Calculated properties

Formula & Method & Remark & Result \\
\hline
Hf$_3$Ir/a-ZrO$_2$ interface & DFT (r2SCAN) & a learned potential made the glass & vacuum work function of the electrode cleaved from the insulator 3.570 eV; unrelaxed W$_{sep}$ 4.335 J/m2 \\
Zr$_3$Mo/a-Al$_2$O$_3$ interface & DFT (r2SCAN) & a learned potential made the glass & vacuum work function of the electrode cleaved from the insulator 3.419 eV; unrelaxed W$_{sep}$ 3.084 J/m2 \\
crystalline Zr$_3$WN$_4$/a-ZrO$_2$ interface, with 7 interfacial O atoms per nm² & DFT (r2SCAN) & a learned potential made the glass & vacuum work function of the electrode cleaved from the insulator 4.911 eV \\
crystalline Ti$_3$AlN$_4$/a-HfO$_2$ interface & DFT (r2SCAN) & a learned potential made the glass & vacuum work function of the electrode cleaved from the insulator 2.452 eV; unrelaxed W$_{sep}$ 2.081 J/m2 \\